{"formula": "BaNiSi", "sg": "Pnma", "xc": "DFT-r2SCAN", "principal component of the electric field gradient at the barium site [×10²¹ V/m²]": -8.60, "quadrupole asymmetry parameter for barium": 0.89, "magnitude of e²qQ/h at the Ba site [MHz]": 49.1, "highest Ba NQR frequency [MHz]": 27.6, "principal component of the electric field gradient at the nickel site [×10²¹ V/m²]": -3.16, "quadrupole asymmetry parameter for nickel": 0.50}
{"formula": "NiGa contact on diamond(110)", "xc": "DFT-r2SCAN", "areal energy density of the interface [J m-2]": 3.98}
{"formula": "CaMoO3(100) surface", "sg": "P21/c", "case": "O termination above Mo and O, from the bulk band edges", "xc": "DFT-HSE06", "surface EA [eV]": 2.85}
{"formula": "BaSrRhNiO6", "sg": "F-43m", "xc": "DFT-r2SCAN", "softest optical mode frequency at q = 0 (negative if unstable) [1/cm]": 32.44}
{"formula": "CsNa2Bi", "sg": "Pmmn", "xc": "r2SCAN+rVV10", "E(VB) − E(VB−1) [eV]": 0.10}
{"formula": "Y2MgAu4In", "sg": "P4/mmm", "xc": "DFT-r2SCAN", "volume [A^3/atom]": 20.8}
{"formula": "TcH2Br6", "sg": "C2/c", "xc": "r2SCAN+rVV10", "formation energy [eV per atom]": -0.42}
{"formula": "Nb2AlN", "sg": "P63/mmc", "xc": "PBEsol+DMFT", "maximum long-time d-shell magnetic moment in the paramagnetic phase [μ_B]": 0.039, "largest equal-time local magnetic moment of any d shell [μ_B]": 1.691, "quasiparticle mass renormalisation": 1.099}
{"formula": "Fe5Hg", "sg": "Cmmm", "xc": "BLYP", "net magnetization [Bohr magnetons per atom]": 2.02}
{"formula": "film of tetragonal MoSi2(001) on tetragonal NbP(001)", "xc": "r2SCAN+rVV10", "shortest distance across the interface [Å]": 2.54}
{"formula": "ZrMoGa", "sg": "Imma", "xc": "DFT-r2SCAN", "magnitude of e²qQ/h at the Mo site [MHz]": 1.92, "highest Mo NQR frequency [MHz]": 0.572, "principal component of the electric field gradient at the gallium site [×10²¹ V/m²]": 11.1, "quadrupole asymmetry parameter for gallium": 0.59, "magnitude of e²qQ/h at the Ga site [MHz]": 45.9, "highest Ga NQR frequency [MHz]": 24.2}
{"formula": "Ti3CuO", "sg": "Cmcm", "xc": "DFT-r2SCAN", "electron-phonon coupling strength": 0.58, "share of the total EPC constant due to the three lowest-frequency phonon branches [%]": 38, "SC transition temperature (Tc) [K]": 2.3, "anisotropic superconducting transition temperature [K]": 2.7, "superconducting transition temperature from the McMillan formula [K]": 2.8, "Tc^AD [K]": 2.9}
{"formula": "ZnTe2", "sg": "P-421m", "xc": "DD-RSH-CAM with spin-orbit coupling", "calculated band gap [eV]": 1.36}
{"formula": "W2Cr3Si", "sg": "R-3m", "xc": "DFT-r2SCAN", "imaginary dielectric function ε2 (interband only) at 3 eV": 22, "imaginary dielectric function ε2 (interband only) at 5 eV": 15}
{"formula": "Rb2CaMnBr6", "sg": "R-3", "xc": "r2SCAN+U+rVV10", "spacing between the uppermost valence band and the next one of like spin [eV]": 0.00}
{"formula": "Ca3(BH4)3(BO3)", "sg": "Cmc21", "xc": "DFT-r2SCAN", "remark": "signs depend on the cell's orientation", "electronic contribution to the Pockels coefficient r13 [pm/V]": -0.33, "electronic contribution to the Pockels coefficient r51 [pm/V]": -0.33, "electronic contribution to the Pockels coefficient r33 [pm/V]": 0.17, "electronic contribution to the Pockels coefficient r42 [pm/V]": 0.13, "electronic contribution to the Pockels coefficient r23 [pm/V]": 0.13}
{"formula": "perovskite CrPuO3(100) surface", "case": "2 O termination above Pu", "xc": "DFT-r2SCAN", "surface energy σ [J m-2]": 1.49}
{"formula": "BiNiSc2O6", "sg": "R3", "xc": "r2SCAN+U", "scandium 3d occupation number per atom": 1.2, "mean energy of the filled scandium 3d states measured from the valence band edge [eV]": -3.54, "oxygen 2p occupation number per atom": 5.0, "mean energy of the filled oxygen 2p states measured from the valence band edge [eV]": -3.06}
{"formula": "Sn3As2S6", "sg": "P-3", "xc": "r2SCAN with spin–orbit coupling", "remark": "The undoped crystal's own electrons and holes change the coefficient by 10 μV/K or more up to 10¹⁸ per cm³ at 600 K and up to 10¹⁹ at 900 K, and the second set's often at heavier doping and lower temperature too. Those values hang on the gap, and on giving electrons and holes the same relaxation time. r2SCAN usually makes a gap too narrow. HSE06 gives these bands a gap of 0.76 eV", "intrinsic a-axis thermopower at 300 K [μV K⁻¹]": 302, "intrinsic a-axis thermopower at 600 K [μV K⁻¹]": 144, "intrinsic a-axis thermopower at 900 K [μV K⁻¹]": 90, "Seebeck coefficient along c at zero doping and T = 300 K [μV K⁻¹]": 146, "Seebeck coefficient along c at zero doping and T = 600 K [μV K⁻¹]": 80, "Seebeck coefficient along c at zero doping and T = 900 K [μV K⁻¹]": 52}
{"formula": "MnPtAl", "sg": "P63/mmc", "xc": "BEEF-vdW", "net magnetization [Bohr magnetons per atom]": 1.25}
{"formula": "WO3", "sg": "P21/c", "case": "interstitial Ru", "xc": "DFT-HSE06", "remark": "further charges may be stable", "photoluminescence linewidth at 300 K for recombination of a valence-band hole with the defect in charge state +3 [eV]": 0.67}
{"formula": "ZnTiN2", "sg": "I-42d", "case": "valence-band holes", "xc": "r2SCAN with spin–orbit coupling", "thermopower at 600 K for a doping level of 1e+18 cm⁻³ [μV K⁻¹]": 737, "thermopower at 600 K for a doping level of 1e+19 cm⁻³ [μV K⁻¹]": 539, "thermopower at 600 K for a doping level of 1e+20 cm⁻³ [μV K⁻¹]": 344, "thermopower at 600 K for a doping level of 1e+21 cm⁻³ [μV K⁻¹]": 169}
{"formula": "amorphous In64Ga23Hf13 oxide", "xc": "r2SCAN+rVV10", "remark": "a learned potential made the glass", "optical dielectric constant": 4.24, "static relative permittivity": 16.7}
{"formula": "Sc4ZrN5", "sg": "Immm", "xc": "DFT-r2SCAN", "Drude plasma energy [eV]": 4.2, "root-mean-square Fermi velocity [×10⁶ m/s]": 0.76, "D(EF) including both spins [per eV per atom]": 0.14, "electron-phonon coupling strength": 0.29, "transport e-ph coupling strength (λtr)": 0.34, "phonon energy at which the cumulative transport electron-phonon coupling reaches half its total [meV]": 55}
{"formula": "C2H2Cl4", "sg": "P212121", "xc": "r2SCAN+rVV10", "hull distance [meV/atom]": 85, "atomisation energy per atom [eV per atom]": 3.50, "density ρ [g/cm3]": 2.00}
{"formula": "HfMo2N", "sg": "Cmmm", "xc": "DFT-HSE06", "softest optical mode frequency at q = 0 (negative if unstable) [1/cm]": 99.45}
{"formula": "MgSe2O5", "sg": "Pbcn", "case": "n-type carriers", "xc": "HSE06 with spin–orbit coupling", "maximum PF/τ at 300 K [×10¹⁰ W/(m K² s)]": 4.9, "maximum PF/τ at 600 K [×10¹⁰ W/(m K² s)]": 11, "maximum PF/τ at 900 K [×10¹⁰ W/(m K² s)]": 16}
{"formula": "Ba4Zn2Ga3", "sg": "C2/m", "xc": "DFT-r2SCAN", "gallium 4p occupation number per atom": 3.0, "centroid of the occupied Ga 4p PDOS (EF = 0) [eV]": -2.07}
{"formula": "In2SnTe4", "sg": "P-42m", "xc": "DFT-HSE06", "calculated band gap [eV]": 0.40}
{"formula": "HfRh2Si2", "sg": "I4/mmm", "xc": "DFT-r2SCAN", "dNN(Si–Si) [Å]": 2.29, "nearest-neighbour bond length d(Rh–Si) [Å]": 2.36, "nearest-neighbour bond length d(Hf–Si) [Å]": 2.99}
{"formula": "Ce2Ti2SiO9", "sg": "C2/m", "xc": "r2SCAN+U", "calculated band gap [eV]": 0.54}
{"formula": "Ca3MgO4", "sg": "Cmmm", "case": "-0.8% uniaxial strain along [001]", "xc": "MACE-MPA-0+D3(BJ) (machine-learned potential)", "volume [A^3/atom]": 12.6}